First-principles data

* Ca4Ru4BC3 (I4mm): HISS volume of the conventional unit cell (Z = 2) 475.0 Å³
* ZnHfO3 (R3c): TPSS volume of the conventional unit cell (hexagonal axes, 30 atoms) 349.3 Å³
* NaCaTa2O6 (Amm2): r2SCAN+rVV10 volume of the conventional unit cell (20 atoms) 230.4 Å³, volume per atom 11.52 Å³
* RbAsCl6 (R-3): r2SCAN+rVV10 volume of the conventional unit cell (hexagonal axes, Z = 3) 618.5 Å³
* Sr2PtWO6 (I4/m): MACE-MPA-0 (machine-learned potential) volume of the conventional unit cell 283.4 Å³, number of formula units Z 2, volume per atom 14.17 Å³
* La6As2SbBiP2 (C2/m): DFT-HSE06 volume of the conventional unit cell (Z = 2) 742.9 Å³, volume per atom 30.95 Å³
* CoSi (R-3m): GAM volume of the conventional unit cell (hexagonal axes) 140.5 Å³, number of atoms in the cell 12, volume per atom 11.71 Å³
* HgSc2O4 (Fd-3m): r2SCANh volume of the conventional unit cell (Z = 8) 742.0 Å³, volume per atom 13.25 Å³
* Rb2AtI6Br (P1): r2SCAN+rVV10 volume of the conventional unit cell 441.9 Å³, number of formula units Z 1
* Zr7TcO16 (P1): DFT-r2SCAN volume of the conventional unit cell 274.1 Å³, number of atoms in the cell 24
* ZrRh2Ga (I4/mmm): mBEEF volume of the conventional unit cell 122.4 Å³, number of formula units Z 2
* V2PdN (R-3m): DFT (LDA) volume of the conventional unit cell (hexagonal axes) 133.7 Å³, number of atoms in the cell 12
* CrMo2WPt4Pd4 (Pmm2): MACE-MPA-0 (machine-learned potential) volume of the conventional unit cell (Z = 1) 183.2 Å³
* ZB GaAs: DFT-PBE volume of the conventional unit cell 190.8 Å³, number of formula units Z 4
* CsTlMgBr6 (P312): r2SCAN+rVV10 volume of the conventional unit cell (Z = 1) 341.3 Å³
* RbTmO2 (R-3m): DFT-r2SCAN volume of the conventional unit cell (hexagonal axes) 199.8 Å³, number of atoms in the cell 12
* GeLu2TiO6 (R3): DFT (LDA) volume of the conventional unit cell (hexagonal axes, Z = 3) 368.7 Å³, volume per atom 12.29 Å³
* ceria (CeO2): MS2 volume of the conventional unit cell (12 atoms) 158.6 Å³
* orthorhombic BaSi2 (Pnma): DFT-r2SCAN volume of the conventional unit cell (Z = 8) 707.5 Å³
* Ga4PAs3 (Amm2): DFT-PBEsol volume of the conventional unit cell 351.9 Å³, number of formula units Z 2
* MgB2O4 (C2/c): r2SCAN+rVV10 volume of the conventional unit cell 217.3 Å³, number of formula units Z 4
* AgTlVF6 (F-43m): LDA+U volume of the conventional unit cell (Z = 4) 577.7 Å³, volume per atom 16.05 Å³
* Sr2TiO4 (Pbam): DFT-r2SCAN volume of the conventional unit cell 193.0 Å³, number of atoms in the cell 14, volume per atom 13.79 Å³
* Ti5Co6Cu (Immm): DFT-r2SCAN volume of the conventional unit cell 306.5 Å³, number of formula units Z 2
* KSbTe2 (P63/mmc): r2SCAN+rVV10 volume of the conventional unit cell (Z = 2) 281.1 Å³, volume per atom 35.14 Å³
* Se (C2/m): PBE+D4 volume of the conventional unit cell (6 atoms) 132.3 Å³, volume per atom 22.05 Å³
* TaWMo2Si2Ge6 (Imm2): DFT-PBEsol volume of the conventional unit cell (Z = 2) 353.9 Å³, volume per atom 14.75 Å³
* NaCuHfSe3 (Pnma): r2SCAN+rVV10 volume of the conventional unit cell (Z = 4) 520.3 Å³
* β-MgPd3 (Pm-3m): DFT (LDA) volume of the conventional unit cell 57.77 Å³, number of atoms in the cell 4
* InBSb2 (P3m1): DFT-PBEsol volume of the conventional unit cell (4 atoms) 101.1 Å³
* K2SnGeH6 (R3m): r2SCAN+rVV10 volume of the conventional unit cell (hexagonal axes) 540.9 Å³, number of formula units Z 3, volume per atom 18.03 Å³
* ZnAl2Se4 (Cmcm): DFT-r2SCAN volume of the conventional unit cell 560.3 Å³, number of formula units Z 4